DFT results

K₂Cu(C₂O₄)₂·4H₂O [No. 14] by r2SCAN+U+rVV10 -> depth of the opposite-spin VBM below the overall VBM 0.36 eV, opposite-spin conduction band edge above the CBM 0.92 eV
Cs2PuCl4F2 [C2/m] by r2SCAN+U -> depth of the opposite-spin VBM below the overall VBM 0.48 eV, opposite-spin conduction band edge above the CBM 1.26 eV
rubidium potassium gadolinium fluoride RbK₂GdF₆ [No. 12] by r²SCAN -> depth of the opposite-spin VBM below the overall VBM 0.78 eV, opposite-spin conduction band edge above the CBM 0.07 eV
lead protactinium vanadium oxide PbPaVO₅ [No. 15] by r²SCAN -> depth of the opposite-spin VBM below the overall VBM 3.07 eV, opposite-spin conduction band edge above the CBM 0.08 eV
MgCr₃O(PO₄)₃ [No. 11] by r2SCAN+U -> depth of the opposite-spin VBM below the overall VBM 0.57 eV, opposite-spin conduction band edge above the CBM 0.00 eV
YZr9O20 [P1] by r²SCAN -> depth of the opposite-spin VBM below the overall VBM 0.01 eV, opposite-spin conduction band edge above the CBM 3.60 eV
La₆NiGe₂S₁₄ [No. 143] by r²SCAN -> depth of the opposite-spin VBM below the overall VBM 0.12 eV, opposite-spin conduction band edge above the CBM 0.53 eV
KGdP₄O₁₂ [No. 15] by r²SCAN -> depth of the opposite-spin VBM below the overall VBM 0.00 eV, opposite-spin conduction band edge above the CBM 1.16 eV
lithium scandium plutonium sulfide Li₄Sc₃PuS₈ [No. 166] by r²SCAN -> depth of the opposite-spin VBM below the overall VBM 1.43 eV, opposite-spin conduction band edge above the CBM 0.12 eV
strontium chromium oxide Sr₂CrO₄ [No. 33] by r2SCAN+U -> depth of the opposite-spin VBM below the overall VBM 1.93 eV, opposite-spin conduction band edge above the CBM 0.82 eV
Na₂CrSiO₄(CO₃) [No. 11] by r2SCAN+U -> depth of the opposite-spin VBM below the overall VBM 0.61 eV, opposite-spin conduction band edge above the CBM 1.75 eV
lithium iridium technetium oxide Li₄IrTcO₆ [No. 5] by r²SCAN -> depth of the opposite-spin VBM below the overall VBM 0.32 eV, opposite-spin conduction band edge above the CBM 0.41 eV